Simulation summary

Crystal, Symmetry, Functional, Remark, Result
LuMgTiH7, No. 6, r2SCAN+rVV10, -, volume of the unit cell (80 atoms) 679.2 Å³
PbSiAs2, No. 160, DFT-PBEsol, -, "volume of the unit cell (hexagonal axes, 12 atoms) 321.5 Å³"
TaIrCu4, No. 216, TM, -, volume of the unit cell 299.3 Å³; number of formula units Z 4; volume per atom 12.47 Å³
LaMn2Sn2, No. 139, DFT-PBEsol, -, volume of the unit cell (Z = 2) 220.8 Å³
LaTl5Po4, No. 12, r2SCAN+rVV10, -, volume of the unit cell (20 atoms) 774.4 Å³
CuGaSeTe, I212121, PET-OMat-S (machine-learned potential), -, volume of the unit cell (Z = 4) 405.9 Å³
PbPtF6, No. 166, DFT-PBEsol, -, "volume of the unit cell (hexagonal axes, 24 atoms) 324.7 Å³; volume per atom 13.53 Å³"
BaAuGe3, No. 107, vdW-DF-C09, -, volume of the unit cell 226.8 Å³; number of formula units Z 2
Y3Zn, No. 221, DFT (r2SCAN), -, volume of the unit cell (Z = 1) 108.6 Å³
Te4AsP3Se2, Cm, HSE06+D3(BJ), -, volume of the unit cell 461.0 Å³; number of atoms in the cell 20; volume per atom 23.05 Å³
MgPd2Sn2, No. 59, DFT (r2SCAN), -, volume of the unit cell 196.8 Å³; number of atoms in the cell 10
TiNbO3N, No. 2, DFT (r2SCAN), -, volume of the unit cell 122.8 Å³; number of formula units Z 2; volume per atom 10.23 Å³
Pt2C2O2Cl3, No. 8, r2SCAN+D4, -, volume of the unit cell (Z = 4) 711.0 Å³
hcp Sr, -, DFT (r2SCAN), -, volume of the unit cell 114.2 Å³; number of atoms in the cell 2
cubic perovskite CsCaBr3, -, CHGNet 0.3.0 (machine-learned potential), -, volume of the unit cell (5 atoms) 192.8 Å³
BaGdSi4, No. 71, SevenNet-0 (machine-learned potential), doubtful: it relaxed to a cell whose proportions differ from the given one's by over 8%, volume of the unit cell (Z = 2) 271.1 Å³; volume per atom 22.59 Å³
TiSn3SSe7, No. 6, r2SCAN+D3(BJ), -, volume of the unit cell (Z = 1) 299.1 Å³
YLuSi2O7, C2, DFT (r2SCAN), -, volume of the unit cell (Z = 2) 281.9 Å³
InGaTe3, No. 9, r2SCAN+rVV10, -, volume of the unit cell 671.0 Å³; number of atoms in the cell 20
Na2SnSeTe, No. 11, DFT-PBEsol, -, volume of the unit cell (10 atoms) 319.1 Å³
MgPdAuZn, No. 216, DFT-PBEsol, -, volume of the unit cell 244.4 Å³; number of atoms in the cell 16; volume per atom 15.28 Å³
YAl2, P6/mmm, TPSS, -, volume of the unit cell (Z = 1) 62.18 Å³
MgPt4ZnGa2, No. 166, DFT (r2SCAN), -, volume of the unit cell (hexagonal axes) 354.0 Å³; number of atoms in the cell 24
CuScO, No. 143, DFT (r2SCAN), -, volume of the unit cell 946.1 Å³; number of formula units Z 24
Al4P2AsSb, No. 156, PET-OMat-S (machine-learned potential), -, volume of the unit cell (8 atoms) 189.0 Å³; volume per atom 23.63 Å³
TiBH, No. 63, DFT (r2SCAN), -, volume of the unit cell 94.56 Å³; number of formula units Z 4
Cu3GeS4, I-42m, r2SCAN+rVV10, -, volume of the unit cell (Z = 4) 567.7 Å³
CuNi2TeO6, No. 146, MACE-MPA-0 (machine-learned potential), -, volume of the unit cell (hexagonal axes) 324.7 Å³; number of atoms in the cell 30
LaZr2Ni, No. 123, hybrid DFT (HSE06), -, volume of the unit cell 87.52 Å³; number of atoms in the cell 4; volume per atom 21.88 Å³
infinite-layer SrFeO2, -, DFT (r2SCAN), -, volume of the unit cell 54.88 Å³; number of formula units Z 1
InGaN2, No. 160, rev-vdW-DF2, -, "volume of the unit cell (hexagonal axes, 24 atoms) 334.9 Å³; volume per atom 13.95 Å³"
Cr3MoO12, No. 25, DFT-PBEsol, -, volume of the unit cell 219.5 Å³; number of formula units Z 1